DFT results

r2SCAN+D3(BJ)-ATM+SOC run on niobium monosulfide (P-3m1), Na atom occupying a Nb lattice site, 1 of 18 replaced (remark: doubtful: it includes the strain energy of another functional's geometry) finished: substitution energy = -0.5 eV
r2SCAN run on Bi₂Ni₃ (Ibam) finished: real part of the dielectric function at 633 nm = -1.4, imaginary part of the dielectric function at 633 nm = 16